When Ba4Mn3CmO12 (C2/m) is calculated with r2SCAN+U shifted to the HSE06 gap, the calculated onset above band gap is 0.71 eV, the onset of direct absorption at 10 per μm is 2.43 eV, the direct absorption at 589 nm is 0.083 per μm and the efficiency of an ideal solar cell 0.5 μm thick by direct absorption is 16.0 %.
When AgGaP2S6 (C2) is calculated with r2SCAN+rVV10 shifted to the HSE06 gap, the calculated onset above band gap is 0.42 eV, the onset of direct absorption at 10 per μm is 3.72 eV, the direct absorption at 589 nm is 0.00 per μm and the efficiency of an ideal solar cell 0.5 μm thick by direct absorption is 11.0 %.
We ran r2SCAN+U shifted to the HSE06 gap on Sr11LaFe6Mo6O36 (P1) and found that its calculated onset above band gap is 0.61 eV, its onset of direct absorption at 10 per μm is 1.56 eV, its direct absorption at 589 nm is 13 per μm and its efficiency of an ideal solar cell 0.5 μm thick by direct absorption is 15.0 %.
We ran r2SCAN+rVV10 shifted to the HSE06 gap on Cs2GeBr5F (I4mm) and found that its calculated onset above band gap is 0.41 eV, its onset of direct absorption at 10 per μm is 3.49 eV, its direct absorption at 589 nm is 0.00 per μm and its efficiency of an ideal solar cell 0.5 μm thick by direct absorption is 7.9 %.
When Li3CeY2Te6 (C2/m) is calculated with r2SCAN+rVV10 shifted to the HSE06 gap, the calculated onset above band gap is 1.75 eV, the onset of direct absorption at 10 per μm is 3.90 eV, the direct absorption at 589 nm is 0.00 per μm and the efficiency of an ideal solar cell 0.5 μm thick by direct absorption is 3.7 %.
When Na2CrSbTe4 (P2/m) is calculated with r2SCAN+rVV10 shifted to the HSE06 gap, the calculated onset above band gap is 0.34 eV, the onset of direct absorption at 10 per μm is 1.76 eV, the direct absorption at 589 nm is 34 per μm and the efficiency of an ideal solar cell 0.5 μm thick by direct absorption is 3.6 %.
We ran r2SCAN+rVV10 shifted to the HSE06 gap on GeSbP (Pm) and found that its calculated onset above band gap is 0.13 eV, its onset of direct absorption at 10 per μm is 1.85 eV, its direct absorption at 589 nm is 22 per μm and its efficiency of an ideal solar cell 0.5 μm thick by direct absorption is 15.2 %.
When LiCa2FeN2 (P42/mnm) is calculated with r2SCAN shifted to the HSE06 gap, the calculated onset above band gap is 0.34 eV, the onset of direct absorption at 10 per μm is 2.24 eV, the direct absorption at 589 nm is 1.6 per μm and the efficiency of an ideal solar cell 0.5 μm thick by direct absorption is 17.5 %.
We ran r2SCAN+rVV10 shifted to the HSE06 gap on KNa4GeAs3 (Pnma) and found that its calculated onset above band gap is 0.59 eV, its onset of direct absorption at 10 per μm is 1.98 eV, its direct absorption at 589 nm is 13 per μm and its efficiency of an ideal solar cell 0.5 μm thick by direct absorption is 18.3 %.
We ran r2SCAN+U shifted to the HSE06 gap on CaV4O10 (Pmm2) and found that its calculated onset above band gap is 0.05 eV, its onset of direct absorption at 10 per μm is 4.17 eV, its direct absorption at 589 nm is 2.1 per μm and its efficiency of an ideal solar cell 0.5 μm thick by direct absorption is 10.6 %.
When NaBa2CeSe4 (P2/m) is calculated with r2SCAN+rVV10 shifted to the HSE06 gap, the calculated onset above band gap is 1.60 eV, the onset of direct absorption at 10 per μm is 4.03 eV, the direct absorption at 589 nm is 0.013 per μm and the efficiency of an ideal solar cell 0.5 μm thick by direct absorption is 4.4 %.
We ran r2SCAN+rVV10 shifted to the HSE06 gap on RbLaSe4 (P4/nbm) and found that its calculated onset above band gap is 0.79 eV, its onset of direct absorption at 10 per μm is 2.83 eV, its direct absorption at 589 nm is 0.00 per μm and its efficiency of an ideal solar cell 0.5 μm thick by direct absorption is 9.1 %.
We ran r2SCAN+rVV10 shifted to the HSE06 gap on Rb2TcI5Br (I4mm) and found that its calculated onset above band gap is 0.25 eV, its onset of direct absorption at 10 per μm is 2.31 eV, its direct absorption at 589 nm is 1.7 per μm and its efficiency of an ideal solar cell 0.5 μm thick by direct absorption is 22.2 %.
We ran r2SCAN shifted to the HSE06 gap + SOC on Tl3Bi2ScS6 (C2/m) and found that its calculated onset above band gap is 0.62 eV, its onset of direct absorption at 10 per μm is 1.96 eV, its direct absorption at 589 nm is 18 per μm and its efficiency of an ideal solar cell 0.5 μm thick by direct absorption is 16.4 %.
We ran r2SCAN shifted to the HSE06 gap on Na3InCr2Se6 (C2/m) and found that its calculated onset above band gap is 0.32 eV, its onset of direct absorption at 10 per μm is 2.39 eV, its direct absorption at 589 nm is 0.59 per μm and its efficiency of an ideal solar cell 0.5 μm thick by direct absorption is 16.8 %.
When ordered Hf0.5Ti0.5S2 (P2/m) is calculated with r2SCAN+rVV10 shifted to the HSE06 gap, the calculated onset above band gap is 0.19 eV, the onset of direct absorption at 10 per μm is 1.86 eV, the direct absorption at 589 nm is 19 per μm and the efficiency of an ideal solar cell 0.5 μm thick by direct absorption is 26.3 %.
We ran r2SCAN+rVV10 shifted to the HSE06 gap on Ba3AlP3 (Cmce) and found that its calculated onset above band gap is 0.14 eV, its onset of direct absorption at 10 per μm is 2.12 eV, its direct absorption at 589 nm is 9.4 per μm and its efficiency of an ideal solar cell 0.5 μm thick by direct absorption is 27.6 %.
When Ba2GdMoO6 (C2/m) is calculated with r2SCAN+U shifted to the HSE06 gap, the calculated onset above band gap is 1.35 eV, the onset of direct absorption at 10 per μm is 3.10 eV, the direct absorption at 589 nm is 0.12 per μm and the efficiency of an ideal solar cell 0.5 μm thick by direct absorption is 5.5 %.
We ran r2SCAN shifted to the HSE06 gap on Sr2MnCrN4 (Pmmn) and found that its calculated onset above band gap is 0.14 eV, its onset of direct absorption at 10 per μm is 1.95 eV, its direct absorption at 589 nm is 16 per μm and its efficiency of an ideal solar cell 0.5 μm thick by direct absorption is 26.1 %.
We ran r2SCAN+rVV10 shifted to the HSE06 gap on zirconium trisulfide (ZrS3) (P21/m) and found that its calculated onset above band gap is 0.37 eV, its onset of direct absorption at 10 per μm is 2.58 eV, its direct absorption at 589 nm is 0.031 per μm and its efficiency of an ideal solar cell 0.5 μm thick by direct absorption is 13.6 %.
We ran r2SCAN shifted to the HSE06 gap on K6AgF12 (R-3) and found that its calculated onset above band gap is 0.06 eV, its onset of direct absorption at 10 per μm is 4.85 eV, its direct absorption at 589 nm is 0.00 per μm and its efficiency of an ideal solar cell 0.5 μm thick by direct absorption is 5.3 %.
We ran r2SCAN+rVV10 shifted to the HSE06 gap on CaYAuTe3 (Cmcm) and found that its calculated onset above band gap is 0.27 eV, its onset of direct absorption at 10 per μm is 2.46 eV, its direct absorption at 589 nm is 5.3 per μm and its efficiency of an ideal solar cell 0.5 μm thick by direct absorption is 24.5 %.
When K4Ba2GeP4 (Cc) is calculated with r2SCAN+rVV10 shifted to the HSE06 gap, the calculated onset above band gap is 0.19 eV, the onset of direct absorption at 10 per μm is 2.36 eV, the direct absorption at 589 nm is 7.8 per μm and the efficiency of an ideal solar cell 0.5 μm thick by direct absorption is 28.0 %.
When Ba5Sn2Te2 (Cmce) is calculated with r2SCAN+rVV10 shifted to the HSE06 gap, the calculated onset above band gap is 0.02 eV, the onset of direct absorption at 10 per μm is 1.33 eV, the direct absorption at 589 nm is 35 per μm and the efficiency of an ideal solar cell 0.5 μm thick by direct absorption is 25.8 %.
When C12H9Cl2CuN3S (Cc) is calculated with r2SCAN+rVV10 shifted to the HSE06 gap, the calculated onset above band gap is 0.08 eV, the onset of direct absorption at 10 per μm is 2.23 eV, the direct absorption at 589 nm is 6.6 per μm and the efficiency of an ideal solar cell 0.5 μm thick by direct absorption is 15.6 %.
We ran r2SCAN+U+rVV10 shifted to the HSE06 gap on TlAgFeCl5 (C2/c) and found that its calculated onset above band gap is 0.01 eV, its direct absorption at 589 nm is 7.2 per μm and its efficiency of an ideal solar cell 0.5 μm thick by direct absorption is 22.5 %.
We ran r2SCAN shifted to the HSE06 gap on Ce2BeS4 (P21/m) and found that its calculated onset above band gap is 0.42 eV, its onset of direct absorption at 10 per μm is 3.97 eV, its direct absorption at 589 nm is 2.6 per μm and its efficiency of an ideal solar cell 0.5 μm thick by direct absorption is 17.0 %.
When SnS2 (R-3m) is calculated with r2SCAN+rVV10 shifted to the HSE06 gap, the calculated onset above band gap is 0.44 eV, the onset of direct absorption at 10 per μm is 3.14 eV, the direct absorption at 589 nm is 0.00 per μm and the efficiency of an ideal solar cell 0.5 μm thick by direct absorption is 7.4 %.
When Y4MgMn3O12 (P-1) is calculated with r2SCAN+U shifted to the HSE06 gap, the calculated onset above band gap is 0.26 eV, the onset of direct absorption at 10 per μm is 2.26 eV, the direct absorption at 589 nm is 8.6 per μm and the efficiency of an ideal solar cell 0.5 μm thick by direct absorption is 20.3 %.
When Tl2PbUBr8 (P-1) is calculated with r2SCAN+U shifted to the HSE06 gap, the calculated onset above band gap is 0.38 eV, the onset of direct absorption at 10 per μm is 4.65 eV, the direct absorption at 589 nm is 0.00 per μm and the efficiency of an ideal solar cell 0.5 μm thick by direct absorption is 4.8 %.
We ran r2SCAN shifted to the HSE06 gap + SOC on Ba3SrPtBi2 (Immm) and found that its calculated onset above band gap is 0.49 eV, its onset of direct absorption at 10 per μm is 1.09 eV, its direct absorption at 589 nm is 42 per μm and its efficiency of an ideal solar cell 0.5 μm thick by direct absorption is 2.7 %.
We ran r2SCAN+rVV10 shifted to the HSE06 gap on SrIn2Te2Se2 (Cccm) and found that its calculated onset above band gap is 0.53 eV, its onset of direct absorption at 10 per μm is 2.87 eV, its direct absorption at 589 nm is 0.00 per μm and its efficiency of an ideal solar cell 0.5 μm thick by direct absorption is 7.1 %.